Simulation summary

## Co4IrNiAl6 (space group P4mm)
r2SCAN+rVV10 results
remark: doubtful
volume of the unit cell: 141.0 Å³
number of formula units Z: 1

## LuWO5 (space group C2/c)
hybrid DFT (HSE06) results
unit cell volume (28 atoms): 544.6 Å³